First-principles data

formula, space group, theory, result
selenium dioxide, P2_12_12_1, PET-OMAD-S+D3(BJ) (machine-learned potential), volume of the unit cell 165.6 Å³; number of formula units Z 4
MnRh14Zn, Amm2, r²SCAN, conventional cell volume 439.4 Å³; number of atoms in the cell 32
TaWCo4, P-3m1, SevenNet-l3i5 (machine-learned potential), cell volume V 148.6 Å³; number of formula units Z 2
ordered In0.25Ga0.25Al0.5N, Cm, GGA-PBEsol, conventional cell volume 189.8 Å³; number of atoms in the cell 16
Al3NPAs, P3m1, r²SCAN, cell volume V 105.4 Å³; number of formula units Z 1
MgZn3S4, Amm2, GGA-PBEsol, volume of the conventional unit cell 336.4 Å³; number of formula units Z 2
Co7Mn, Fm-3m, GGA-PBEsol, volume of the conventional unit cell 336.3 Å³; number of formula units Z 4
ordered ZnGa2GeAs1.2P2.8, P1, r²SCAN, volume of the conventional unit cell 832.0 Å³; number of atoms in the cell 40
Co5Ni, Cmmm, GGA-PBEsol, conventional cell volume (12 atoms) 124.8 Å³
ZnHg2CdS4, Cm, MACE-MPA-0 (machine-learned potential), unit cell volume 400.0 Å³; number of formula units Z 2
Ge2PBr, Pmn2_1, LDA, unit cell volume (Z = 2) 173.8 Å³
Au3Cs3Sb2, Cmme, r²SCAN, cell volume (32 atoms) 1291 Å³
normal spinel iron orthotitanate, -, GGA-PBEsol, unit-cell volume 593.1 Å³; number of atoms in the cell 56
ScMgS2, Fd-3m, r2SCAN+rVV10, unit cell volume (Z = 16) 1119 Å³
NbRb5O4F2, Amm2, r²SCAN, cell volume 545.8 Å³; number of formula units Z 2
Hf3SiO8, Pmmm, GGA-PBEsol, volume of the conventional unit cell 119.1 Å³; number of atoms in the cell 12